Crystal; Symmetry; Method; Result
chalcopyrite MgSiN2; -; r2SCAN+D3(BJ); volume of the unit cell (16 atoms) 166.8 Å³
rhombohedral perovskite KNbO3; -; SCAN; volume of the unit cell (hexagonal axes, 15 atoms) 193.8 Å³
MnRh5Cu2; No. 139; DFT-r2SCAN; "volume of the unit cell 211.2 Å³; number of formula units Z 2"
SrCu2InSn; No. 129; DFT-r2SCAN; "volume of the unit cell 221.6 Å³; number of formula units Z 2; volume per atom 22.16 Å³"
Ga4B3Sb7; No. 160; PET-OMAD-S (machine-learned potential); "volume of the unit cell (hexagonal axes, 42 atoms) 990.1 Å³; volume per atom 23.57 Å³"
MgHg3S4; No. 160; DFT-HSE06; volume of the unit cell (hexagonal axes, 24 atoms) 604.3 Å³
AgGaSTe; Cc; MACE-MPA-0 (machine-learned potential); "volume of the unit cell 426.5 Å³; number of atoms in the cell 16"
RbTlO2; No. 166; r2SCAN+rVV10; "volume of the unit cell (hexagonal axes) 198.6 Å³; number of atoms in the cell 12; volume per atom 16.55 Å³"